First-principles data

1. K2SnWO6 [Fm-3m]: r²SCAN (remark: without LO-TO splitting) highest zone-center phonon 907 cm⁻¹
2. double perovskite Ba2LuTaO6: r²SCAN (remark: has imaginary modes; without LO-TO splitting) highest zone-center phonon 824 cm⁻¹
3. BaPt4Cd [F-43m], +2% biaxial strain in the (001) plane: PET-MAD-S 1.6 (machine-learned potential) (remark: without LO-TO splitting) highest zone-center phonon 189 cm⁻¹
4. Pd4Au5 [I4/mmm]: EAM (force field) (remark: without LO-TO splitting) highest zone-center phonon 157 cm⁻¹